Calculated properties

BEEF-vdW run on Pd2Au2AgCu2 in C2/m, (001) surface, 5.9 Å film (remark: doubtful) finished: density of states N(E) averaged over approximately EF ± 0.2 eV = 0.322 states/eV per atom
HISS+SOC run on tungsten ruthenium nitride (WRuN₂) in P3m1 (remark: doubtful: it relaxed to a cell whose proportions differ from the given one's by over 8%) finished: density of states N(E) averaged over approximately EF ± 0.2 eV = 0.237 states/eV per atom, Fermi velocity averaged over the Fermi surface = 5.020 10⁵ m/s
WC run on palladium platinum antimonide (PdPt₂Sb₂) in R-3m, ε_[1-100] = +2%, uniaxial finished: density of states N(E) averaged over approximately EF ± 0.2 eV = 0.372 states/eV per atom
r²SCAN+SOC run on silver tin antimonide (Ag₄SnSb) in P4/mmm, (110) in-plane biaxial strain of +1% finished: density of states N(E) averaged over approximately EF ± 0.2 eV = 0.334 states/eV per atom, strain energy = 1.097 meV/atom, mean in-plane normal stress in the tension-positive convention = 0.813 GPa
GAM run on Ru4Ni5 in I4/mmm, on the lattice of Ru4Ir5 finished: density of states N(E) averaged over approximately EF ± 0.2 eV = 1.577 states/eV per atom, electron spin polarization in an energy window around EF = -18.81 %, maximum atom-resolved spin moment = 0.807 μ_B
DFT (LDA) run on (100)-oriented tetragonal Heusler Rh₂CoSb surface, 5.9-Å-thick slab finished: density of states N(E) averaged over approximately EF ± 0.2 eV = 1.504 states/eV per atom, electron spin polarization in an energy window around EF = -52.04 %, maximum atom-resolved spin moment = 1.735 μ_B
BEEF-vdW run on Fe-Co compound Fe₇Co in R-3m finished: density of states N(E) averaged over approximately EF ± 0.2 eV = 0.711 states/eV per atom, electron spin polarization in an energy window around EF = 1.96 %, maximum atom-resolved spin moment = 2.585 μ_B
DFT (r2SCAN) run on (100)-oriented Ag₂SbF₈ surface in C2/m, 10.0-Å-thick slab finished: density of states N(E) averaged over approximately EF ± 0.2 eV = 0.299 states/eV per atom
hybrid DFT (HSE06) run on PtPbBiO6 in P312, -1.2% biaxial strain in the (0001) plane finished: density of states N(E) averaged over approximately EF ± 0.2 eV = 0.276 states/eV per atom, strain energy = 3.126 meV/atom, mean in-plane normal stress in the tension-positive convention = -3.046 GPa
optB86b-vdW run on manganese iron silicide (Mn₂FeSi) in Pmmm (remark: doubtful) finished: density of states N(E) averaged over approximately EF ± 0.2 eV = 0.840 states/eV per atom, Fermi velocity averaged over the Fermi surface = 1.780 10⁵ m/s, electron spin polarization in an energy window around EF = 74.50 %, maximum atom-resolved spin moment = 2.215 μ_B
AM05 run on Hf-Zr-Co-Ni compound HfZrCoNi in Amm2, (001) in-plane biaxial strain of -1% finished: density of states N(E) averaged over approximately EF ± 0.2 eV = 0.789 states/eV per atom, Fermi velocity averaged over the Fermi surface = 3.018 10⁵ m/s
DFT (r2SCAN) run on Nb-Zn-In compound NbZnIn₂ in P4/mmm finished: density of states N(E) averaged over approximately EF ± 0.2 eV = 0.601 states/eV per atom, Fermi velocity averaged over the Fermi surface = 4.632 10⁵ m/s, polarization-averaged intraband plasma energy = 4.927 eV, in-plane Drude plasma frequency = 4.877 eV, intraband plasma energy for polarisation parallel to the c axis = 5.026 eV, direction-averaged ρλ = 13.38 10⁻¹⁶ Ω m²
TM run on tin lead silicide (Sn₂Pb₃Si₃) in Cmm2, +1% (001) biaxial strain, out-of-plane dimension fixed finished: density of states N(E) averaged over approximately EF ± 0.2 eV = 0.170 states/eV per atom
rSCAN run on Ti-Rh compound Ti₅Rh in P4/mmm finished: density of states N(E) averaged over approximately EF ± 0.2 eV = 1.157 states/eV per atom
DFT (r2SCAN) run on UNi2In in Fm-3m, +3.6% biaxial strain in the (001) plane, other dimensions held finished: density of states N(E) averaged over approximately EF ± 0.2 eV = 1.539 states/eV per atom, Fermi velocity averaged over the Fermi surface = 1.780 10⁵ m/s, strain energy = 41.51 meV/atom, mean in-plane normal stress in the tension-positive convention = 10.17 GPa
DFT (r2SCAN) run on ordered Ti₁.₅Hf₀.₅Cu in P4/mmm finished: density of states N(E) averaged over approximately EF ± 0.2 eV = 0.841 states/eV per atom, electron spin polarization in an energy window around EF = -0.03 %, maximum atom-resolved spin moment = 0.893 μ_B, polarization-averaged intraband plasma energy = 3.429 eV, in-plane Drude plasma frequency = 3.800 eV, intraband plasma energy for polarisation parallel to the c axis = 2.526 eV